DFT results

With r2SCAN, we obtain for La₅RuGa₂ (space group Pbam, no. 55) an absorption cross section per unit volume of a small sphere in water from 400 to 700 nm of 16 μm²/μm³ and an absorption cross section per unit volume of a small sphere in water from 700 to 1350 nm of 5.1 μm²/μm³. With r2SCAN, we obtain for Ca₂Pd₃GaGe₄ (space group P4̄m2, no. 115) an absorption cross section per unit volume of a small sphere in water from 400 to 700 nm of 23 μm²/μm³ and an absorption cross section per unit volume of a small sphere in water from 700 to 1350 nm of 6.3 μm²/μm³. With r2SCAN, we obtain for Y₂ZrInO (space group P4/mmm, no. 123) an absorption cross section per unit volume of a small sphere in water from 400 to 700 nm of 18 μm²/μm³ and an absorption cross section per unit volume of a small sphere in water from 700 to 1350 nm of 5.2 μm²/μm³. With r2SCAN, we obtain for TaIr3In2 (space group P4/mmm) an absorption cross section per unit volume of a small sphere in water from 400 to 700 nm of 15 μm²/μm³ and an absorption cross section per unit volume of a small sphere in water from 700 to 1350 nm of 5.3 μm²/μm³. Calculations on CoPd4Au (space group Pmmm) with r2SCAN yield an absorption cross section per unit volume of a small sphere in water from 400 to 700 nm of 16 μm²/μm³ and an absorption cross section per unit volume of a small sphere in water from 700 to 1350 nm of 3.6 μm²/μm³. Calculations on BaSrCu₄ (space group Immm, no. 71) with r2SCAN yield an absorption cross section per unit volume of a small sphere in water from 400 to 700 nm of 23 μm²/μm³ and an absorption cross section per unit volume of a small sphere in water from 700 to 1350 nm of 8.1 μm²/μm³. With r2SCAN, we obtain for La2Pd3Ag6 (space group P-62m) an absorption cross section per unit volume of a small sphere in water from 400 to 700 nm of 21 μm²/μm³ and an absorption cross section per unit volume of a small sphere in water from 700 to 1350 nm of 6.4 μm²/μm³. With r2SCAN, we obtain for LiBaRh₂As₂ (space group P3̄m1, no. 164) an absorption cross section per unit volume of a small sphere in water from 400 to 700 nm of 24 μm²/μm³ and an absorption cross section per unit volume of a small sphere in water from 700 to 1350 nm of 9.8 μm²/μm³. With r2SCAN, we obtain for Cu₇As (space group Fm3̄m, no. 225) an absorption cross section per unit volume of a small sphere in water from 400 to 700 nm of 19 μm²/μm³ and an absorption cross section per unit volume of a small sphere in water from 700 to 1350 nm of 2.0 μm²/μm³. Calculations on Ba2Pt2Zn (space group Fdd2) with r2SCAN yield an absorption cross section per unit volume of a small sphere in water from 400 to 700 nm of 21 μm²/μm³ and an absorption cross section per unit volume of a small sphere in water from 700 to 1350 nm of 7.3 μm²/μm³. Calculations on CaMg₂Pt (space group Cmcm, no. 63) with r2SCAN yield an absorption cross section per unit volume of a small sphere in water from 400 to 700 nm of 32 μm²/μm³ and an absorption cross section per unit volume of a small sphere in water from 700 to 1350 nm of 4.9 μm²/μm³. Calculations on tetragonal Ta (space group P4̄2₁m, no. 113) with r2SCAN yield an absorption cross section per unit volume of a small sphere in water from 400 to 700 nm of 12 μm²/μm³ and an absorption cross section per unit volume of a small sphere in water from 700 to 1350 nm of 3.6 μm²/μm³. With r2SCAN, we obtain for Sc₂Fe₃Ru (space group R3̄m, no. 166) an absorption cross section per unit volume of a small sphere in water from 400 to 700 nm of 14 μm²/μm³ and an absorption cross section per unit volume of a small sphere in water from 700 to 1350 nm of 3.7 μm²/μm³. With r2SCAN, we obtain for SrAlSi (space group I41md) an absorption cross section per unit volume of a small sphere in water from 400 to 700 nm of 13 μm²/μm³ and an absorption cross section per unit volume of a small sphere in water from 700 to 1350 nm of 8.6 μm²/μm³. Calculations on Ba2PtAu (space group Amm2) with r2SCAN yield an absorption cross section per unit volume of a small sphere in water from 400 to 700 nm of 16 μm²/μm³ and an absorption cross section per unit volume of a small sphere in water from 700 to 1350 nm of 10 μm²/μm³. With r2SCAN, we obtain for LaPtAl₃ (space group Pnma, no. 62) an absorption cross section per unit volume of a small sphere in water from 400 to 700 nm of 14 μm²/μm³ and an absorption cross section per unit volume of a small sphere in water from 700 to 1350 nm of 6.0 μm²/μm³.